DFT results

Task: estimate the r²SCAN result for orthorhombic AgPd3 [Cmmm].
Answer: states at the Fermi level 0.98 per eV per atom